{"formula": "Ca4MnO5", "sg": "R-3m", "case": "temperature: 300, grain: 50, mass of: Mn, mass: 40.1", "xc": "Boltzmann equation in r²SCAN, with Mn's mass set to 40.1", "average phonon linewidth-to-frequency ratio at 300 K from the r2SCAN Boltzmann transport equation with the mass of one element modified [%]": 3.42, "wave-like tunneling fraction of the lattice thermal conductivity at 300 K from the Boltzmann transport equation in r2SCAN with the mass of one element altered [%]": 9.92, "four-phonon contribution to the total scattering rate of heat-carrying phonons at 300 K with one element's mass modified (BTE, r2SCAN) [%]": 19.3, "phonon mean free path at 50% cumulative lattice thermal conductivity at 300 K (BTE, r2SCAN, one element's mass changed) [nm]": 7.0}